At the DFT (r2SCAN) level, Ca2Cu2Ge (#15) shows an abs. cross section per particle volume (small sphere in water, 400–700 nm) of 23 μm²/μm³ and an abs. cross section per particle volume (small sphere in water, 700–1350 nm) of 5.4 μm²/μm³.
At the DFT (r2SCAN) level, Au3In (#194) shows an abs. cross section per particle volume (small sphere in water, 400–700 nm) of 22 μm²/μm³ and an abs. cross section per particle volume (small sphere in water, 700–1350 nm) of 2.1 μm²/μm³.
According to DFT (r2SCAN), SrAu2Zn9 (I41/amd) has an abs. cross section per particle volume (small sphere in water, 400–700 nm) of 12 μm²/μm³ and an abs. cross section per particle volume (small sphere in water, 700–1350 nm) of 3.4 μm²/μm³.
According to DFT (r2SCAN), CaCoGe2 (Cmcm) has an abs. cross section per particle volume (small sphere in water, 400–700 nm) of 20 μm²/μm³ and an abs. cross section per particle volume (small sphere in water, 700–1350 nm) of 8.1 μm²/μm³.
According to DFT (r2SCAN), Mg3Pd2 (#148) has an abs. cross section per particle volume (small sphere in water, 400–700 nm) of 27 μm²/μm³ and an abs. cross section per particle volume (small sphere in water, 700–1350 nm) of 3.2 μm²/μm³.
At the DFT (r2SCAN) level, CoCu (R-3m) shows an abs. cross section per particle volume (small sphere in water, 400–700 nm) of 18 μm²/μm³ and an abs. cross section per particle volume (small sphere in water, 700–1350 nm) of 3.6 μm²/μm³.
At the DFT (r2SCAN) level, MgCo2Ge2 (#139) shows an abs. cross section per particle volume (small sphere in water, 400–700 nm) of 16 μm²/μm³ and an abs. cross section per particle volume (small sphere in water, 700–1350 nm) of 5.4 μm²/μm³.
According to DFT (r2SCAN), CaLaAu2 (#225) has an abs. cross section per particle volume (small sphere in water, 400–700 nm) of 35 μm²/μm³ and an abs. cross section per particle volume (small sphere in water, 700–1350 nm) of 7.6 μm²/μm³.